Simulation summary

| Crystal | Space group | System | Method | Result |
|---|---|---|---|---|
| BrCaCl | P4/nmm, tetragonal | - | r²SCAN | volume 25.8 Å³ per atom |
| GeP2Pd3Sr3 | P-62m, hexagonal | - | r²SCAN | density 5.82 g/cm³; energy above competing phases 20 meV/atom; cohesive energy 4.14 eV/atom; states at Fermi level 0.44 per eV per atom |
| BaBrCl | F-43m, cubic | - | r²SCAN+rVV10 | formation energy -2.76 eV per atom |
| K2PtBr4 (potassium platinum bromide) | P4/mmm, tetragonal | +2.4% biaxial strain in the (001) plane, other dimensions held | GGA-PBE | lowest optical phonon at the zone centre (negative if imaginary) 38.88 cm⁻¹ |